HSE06 + SOC gives Ca2ZnSb2 (space group Cmc21) a undoped conductivity over relaxation time (c, 300 K) of 9.1e-05 ×10¹⁸ per Ω m s, a undoped conductivity over relaxation time (c, 600 K) of 0.025 ×10¹⁸ per Ω m s and a undoped conductivity over relaxation time (c, 900 K) of 0.20 ×10¹⁸ per Ω m s.